Simulation summary

Bi3Mg2Ni3V (Cc); DFT (r2SCAN); largest magnetic moment from the spin density integrated over an atomic sphere 1.62 μ_B; altermagnetic stabilisation energy, min E_other − min EAM -11 meV per magnetic atom